Computed values

| compound | symmetry | method | result |
|---|---|---|---|
| ordered Hg0.5Zn0.5Se | P3m1, No. 156 | PET-OMAD-S (machine-learned potential) | unit cell volume 101.7 Å³; number of atoms in the cell 4 |
| Ba2ZrSnO6 | Fm-3m, No. 225 | PET-OMat-S (machine-learned potential) | unit cell volume 596.5 Å³; number of formula units Z 4 |
| CsRbTe | P42/mmc | LDA | unit cell volume (Z = 2) 295.2 Å³; volume per atom 49.20 Å³ |
| Zn2InGaO5 | P6_3/mmc, No. 194 | r2SCAN | unit cell volume 211.0 Å³; number of formula units Z 2 |
| YCoC2 | Cmcm, No. 63 | r2SCAN | unit cell volume (Z = 4) 183.5 Å³ |
| cubic antiperovskite Li3OCl | - | PBE+D3 | unit cell volume (5 atoms) 56.35 Å³; volume per atom 11.27 Å³ |
| Co2PtCu | P4mm, No. 99 | r2SCAN | unit cell volume 49.14 Å³; number of atoms in the cell 4 |
| SnGeTe3 | P-31m, No. 162 | optB88-vdW | unit cell volume 333.5 Å³; number of atoms in the cell 10 |
| CuMg2InS4 | I-42m, No. 121 | r2SCAN | unit cell volume 351.8 Å³; number of formula units Z 2; volume per atom 21.99 Å³ |
| Ga3P2Sb | P3m1, No. 156 | PBEsol | unit cell volume 136.5 Å³; number of formula units Z 1 |
| Al6As5P | Cm | PET-OMat-S (machine-learned potential) | unit cell volume 553.8 Å³; number of formula units Z 2 |
| Y2Zn2Al | P4/mbm, No. 127 | PET-OMat-S (machine-learned potential) | unit cell volume (Z = 2) 217.9 Å³ |